Computed values

Within r2SCAN+U, Sr4MnTiO8 [Cmmm, orthorhombic] (evaluated at temperature T = 600 K) is found to have a percentage ratio of third-order to harmonic forces under classical thermal sampling of 18, a percentage contribution of four-phonon processes to the scattering of heat-carrying phonons of 12 and a coherences' conductivity κ_C as a percentage of total lattice thermal conductivity of 16. Within r2SCAN+U, CoF2 [Pa-3, cubic] (evaluated at temperature T = 300 K) is found to have a percentage ratio of third-order to harmonic forces under classical thermal sampling of 20, a percentage contribution of four-phonon processes to the scattering of heat-carrying phonons of 7 and a coherences' conductivity κ_C as a percentage of total lattice thermal conductivity of 9. MgNiSnO4 [Imma, orthorhombic] (evaluated at temperature T = 600 K) was studied in r2SCAN+U, where its percentage ratio of third-order to harmonic forces under classical thermal sampling equals 22, its percentage contribution of four-phonon processes to the scattering of heat-carrying phonons equals 6 and its coherences' conductivity κ_C as a percentage of total lattice thermal conductivity equals 4. SrPdPt2O6 [Cmmm] (at 600 K) was studied in r²SCAN, where its percentage ratio of third-order to harmonic forces under classical thermal sampling equals 19, its percentage contribution of four-phonon processes to the scattering of heat-carrying phonons equals 13 and its coherences' conductivity κ_C as a percentage of total lattice thermal conductivity equals 1. Within r²SCAN, CaAs2 [P21/m] (at 300 K) is found to have a percentage ratio of third-order to harmonic forces under classical thermal sampling of 22, a percentage contribution of four-phonon processes to the scattering of heat-carrying phonons of 5 and a coherences' conductivity κ_C as a percentage of total lattice thermal conductivity of 3. Within r2SCAN+U+rVV10, NiCo3O8 [R-3m] (at 300 K) is found to have a percentage ratio of third-order to harmonic forces under classical thermal sampling of 12, a percentage contribution of four-phonon processes to the scattering of heat-carrying phonons of 3 and a coherences' conductivity κ_C as a percentage of total lattice thermal conductivity of 1. Within r2SCAN+rVV10, BaCa5Te6 [C2/m] (at 300 K) is found to have a percentage ratio of third-order to harmonic forces under classical thermal sampling of 20, a percentage contribution of four-phonon processes to the scattering of heat-carrying phonons of 8 and a coherences' conductivity κ_C as a percentage of total lattice thermal conductivity of 5. Within r2SCAN+U, Sr6InCr(BO3)6 [R-3, rhombohedral] (evaluated at temperature T = 600 K) is found to have a percentage ratio of third-order to harmonic forces under classical thermal sampling of 19, a percentage contribution of four-phonon processes to the scattering of heat-carrying phonons of 13 and a coherences' conductivity κ_C as a percentage of total lattice thermal conductivity of 33. La2AlCrO6 [C2/m, monoclinic] (evaluated at temperature T = 600 K) was studied in r2SCAN+U, where its percentage ratio of third-order to harmonic forces under classical thermal sampling equals 18, its percentage contribution of four-phonon processes to the scattering of heat-carrying phonons equals 18 and its coherences' conductivity κ_C as a percentage of total lattice thermal conductivity equals 26. inverse spinel Zn2SnO4 [Imma, orthorhombic] (evaluated at temperature T = 600 K) was studied in r²SCAN, where its percentage ratio of third-order to harmonic forces under classical thermal sampling equals 23, its percentage contribution of four-phonon processes to the scattering of heat-carrying phonons equals 13 and its coherences' conductivity κ_C as a percentage of total lattice thermal conductivity equals 10. BiRhO3 [R3c, rhombohedral] (evaluated at temperature T = 600 K) was studied in r²SCAN, where its percentage ratio of third-order to harmonic forces under classical thermal sampling equals 23, its percentage contribution of four-phonon processes to the scattering of heat-carrying phonons equals 9 and its coherences' conductivity κ_C as a percentage of total lattice thermal conductivity equals 10. TcCl4 [Pbca, orthorhombic] (evaluated at temperature T = 300 K) was studied in r2SCAN+rVV10, where its percentage ratio of third-order to harmonic forces under classical thermal sampling equals 16, its percentage contribution of four-phonon processes to the scattering of heat-carrying phonons equals 19 and its coherences' conductivity κ_C as a percentage of total lattice thermal conductivity equals 11.